Simulation summary

Within r²SCAN, Nd3CuGeO7 in P63 (remark: 4f moments left out) is found to have a magnetic moment of 0.00 μB per formula unit.
Within r²SCAN, Co<sub>2</sub>In<sub>2</sub>Pd in I4/mmm, No. 139 is found to have a magnetic moment of 0.00 μB per formula unit.
Within PBE+U, AlMn<sub>2</sub>O<sub>6</sub>Re in R3, No. 146 (remark: another spin order may be lower) is found to have a magnetic moment of 8.0 μB per formula unit.
NbPt<sub>3</sub> in I4/mmm, No. 139 was studied in r²SCAN, where its magnetic moment equals 0.00 μB per formula unit.
Within r²SCAN, HoLiO<sub>2</sub> in P3m1, No. 156 (remark: 4f moments left out) is found to have a magnetic moment of 0.00 μB per formula unit.
Within r²SCAN, AgAuTi<sub>2</sub> in P4mm, No. 99 is found to have a magnetic moment of 0.00 μB per formula unit.
Within r²SCAN+U, Ba<sub>3</sub>CeCr<sub>2</sub>O<sub>9</sub> in C2, No. 5 is found to have a magnetic moment of 0.00 μB per formula unit.
Within r²SCAN+rVV10, Pb2Cu3O2(NO3)2(SeO3)2 in Cmc21 is found to have a magnetic moment of 3.00 μB per formula unit.
Within r²SCAN-L, L12 Fe<sub>3</sub>Ge is found to have a magnetic moment of 6.85 μB per formula unit.
Within r²SCAN, GeNi<sub>12</sub>Zn<sub>3</sub> in Im-3m, No. 229 (remark: another spin order may be lower) is found to have a magnetic moment of 4.65 μB per formula unit.
CrCuPt<sub>2</sub> in I4/mmm, No. 139 was studied in r²SCAN, where its magnetic moment equals 0.00 μB per formula unit.
MoNb<sub>2</sub>O<sub>8</sub> in Cmcm, No. 63 was studied in r²SCAN+rVV10, where its magnetic moment equals 0.00 μB per formula unit.
WSi2O7 in C2 was studied in r²SCAN+rVV10, where its magnetic moment equals 0.00 μB per formula unit.
CaGeO4 in P212121 was studied in r²SCAN (remark: the magnetic order is undecided), where its magnetic moment equals 0.00 μB per formula unit.
Within r²SCAN+U, GeMn<sub>2</sub>O<sub>6</sub>Ru in R-3, No. 148 (remark: the magnetic order is undecided) is found to have a magnetic moment of 0.00 μB per formula unit.
B<sub>3</sub>Re<sub>7</sub> in P6<sub>3</sub>mc, No. 186 was studied in GGA-PBEsol, where its magnetic moment equals 0.00 μB per formula unit.